Holes trapped by the film itself in ZnSnO3 glass was studied in HSE06 hybrid DFT (remark: this method missed its lab check; a learned potential made the glass), where its SD of vertical charge transition level from E_VBM across defect sites (q: +1 → 0) equals 0.14 eV.
Within r2SCAN meta-GGA, HfVCo4 [F-43m] is found to have a lightness in the CIE L*a*b* color space of 81, a CIELAB a* (+ red, − green) of 3, a CIELAB b* of 0.00 and a chroma (C*ab) of 3.
InGa2Te2Se [Cm] (+3% biaxial strain in the (001) plane) was studied in rVV10, where its lowest optical phonon frequency at Γ (imaginary shown as negative) equals 32.42 cm-1.
Within HSE06 hybrid DFT, ZrGeSb [P4/nmm] (+2% [001] uniaxial strain) (remark: without LO-TO splitting) is found to have a highest phonon wavenumber at q = 0 (without LO–TO splitting) of 209 cm-1.
Within r2SCAN meta-GGA, HfZrPd2Cu2Ga2 [P-4m2] is found to have a mean atoms-in-molecules (AIM) charge on Hf of 1.66 e, a mean atoms-in-molecules (AIM) charge on Zr of 1.61 e, a mean atoms-in-molecules (AIM) charge on Pd of -1.15 e, a mean atoms-in-molecules (AIM) charge on Cu of -0.46 e and a mean atoms-in-molecules (AIM) charge on Ga of -0.02 e.
Within r²SCAN with HSE06 band edges, a K contact to Ge(001) is found to have an Ec − EF at the interface of 0.815 eV and an EF − Ev at the interface of -0.162 eV.
Within r2SCAN meta-GGA, Hf3NiPd2Ga3 [P-6] is found to have a theoretical energy band gap of 0.00 eV.
A Zn_Tb center in CsTbZnSe3 [Cmcm] (at the defect's most favorable μ limit) was studied in r²SCAN+rVV10 with HSE06 band edges, where its formation energy for EF in the middle of the band gap equals 0.56 eV.
RhTeAt [C2/m] was studied in r²SCAN+rVV10 shifted to the HSE06 gap, where its refractive index at 589 nm in a direction 4° from the a axis equals 3.00, its b-axis refractive index at 589 nm equals 4.06 and its refractive index at 589 nm approximately along c* equals 3.80.
Within HSE06 + SOC, hole carriers in 4H-zinc selenide is found to have a Seebeck coefficient at 900 K and a carrier concentration of 1e+18 cm⁻³ of 643 μV/K, a Seebeck coefficient at 900 K and a carrier concentration of 1e+19 cm⁻³ of 446 μV/K, a Seebeck coefficient at 900 K and a carrier concentration of 1e+20 cm⁻³ of 252 μV/K and a Seebeck coefficient at 900 K and a carrier concentration of 1e+21 cm⁻³ of 100 μV/K.
La8AuTa7O32 [P1] was studied in r2SCAN meta-GGA, where its E_f equals -3.26 eV atom⁻¹.
AgAsSe3F6 [C2/m] was studied in r²SCAN + SOC, where its ratio of electrical conductivity to relaxation time along the highest-conductivity axis at 900 K without doping equals 7.6e-05 ×10¹⁸ per Ω m s, its second-largest eigenvalue of the σ/τ tensor at zero doping and 900 K equals 4.1e-05 ×10¹⁸ per Ω m s and its lowest principal conductivity over scattering time at 900 K without doping equals 4e-05 ×10¹⁸ per Ω m s.
BaPtCuSb2 [P4/nmm] was studied in r2SCAN meta-GGA, where its bare intraband plasma frequency ħω_p equals 3.96 eV, its lowest unscreened intraband plasma energy over electric-field directions equals 2.57 eV, its position of the lowest plasmon resonance equals 12.46 eV, its solar absorptance of an opaque sample equals 49 %, its daylight transmittance of a 10 nm film equals 43 % and its spectral width of the hyperbolic regime equals 0.00 eV.
Ba2Mg(BO3)2 [R-3m] was studied in r2SCAN meta-GGA, where its incompressibility equals 99 GPa.
Tb2Al3Si2 [C2/m] was studied in r2SCAN meta-GGA, where its C11 equals 195 GPa, its C12 equals 53.4 GPa, its C13 equals 30.8 GPa, its C22 equals 173 GPa, its C23 equals 64.6 GPa and its C33 equals 171 GPa.
Bi5SbS4Te5 [P3m1] was studied in r²SCAN+D3(BJ), where its E_f equals -0.30 eV atom⁻¹.